Computed values

## SrCeN2 (space group R-3m)
r²SCAN+rVV10 results
unit-cell volume (hexagonal axes, Z = 3): 203.8 Å³

## AlGaGe$_{2}$Li$_{2}$ (space group R3m, No. 160)
SevenNet-l3i5+D3(BJ) (machine-learned potential) results
volume of the unit cell (hexagonal axes): 315.2 Å³
number of formula units Z: 3
volume per atom: 17.51 Å³